HgMg$_{3}$S$_{3}$Te in No. 156 / PBEsol / bulk elastic modulus: 51 GPa
Ti6MnIn2 in P-62m / r2SCAN / bulk elastic modulus: 99 GPa